{"compound": "zinc sulfide (ZnS)", "space_group": "P6_3/mmc, #194", "method": "PBE+D3(BJ)", "ΔE relative to the ZB phase [meV/atom]": 274.9}
{"compound": "BP", "space_group": "P-6m2, #187", "method": "PET-OMat-S (machine-learned potential)", "ΔE relative to the ZB phase [meV/atom]": 1319}
{"compound": "6H-SiC", "space_group": "P63mc", "system": "started as P63mc (form 2)", "method": "r²SCAN", "remark": "doubtful: it includes the strain energy of another functional's geometry", "ΔE relative to the ZB phase [meV/atom]": -0.17}